Computed values

When yttrium-site tantalum in amorphous yttrium-oxygen (40 at.% Y and 60 at.% O) (avg. over sites) is calculated with HSE (remark: this method missed its lab check; a learned potential made the glass; only 2 of 5 sites gave a value), the vertical (Franck–Condon) +2 → +1 transition level above the VBM is 5.34 eV, the +2 → +1 charge transition level below the conduction band bottom, atoms fixed in the relaxed structure of charge state +2 is -0.06 eV, the vertical (Franck–Condon) 0 → -1 transition level above the VBM is 5.48 eV and the 0 → -1 charge transition level below the conduction band bottom, atoms fixed in the relaxed structure of charge state 0 is -0.17 eV.
We ran HSE on aluminum-site indium in amorphous aluminum-silicon-oxygen (25 at.% Al, 12.5 at.% Si and 62.5 at.% O) (avg. over sites) (remark: this method missed its lab check; a learned potential made the glass; HSE06 spreads holes too much in silica; only 2 of 6 sites gave a value) and found that its vertical (Franck–Condon) +1 → 0 transition level above the VBM is 2.50 eV and its +1 → 0 charge transition level below the conduction band bottom, atoms fixed in the relaxed structure of charge state +1 is 3.33 eV.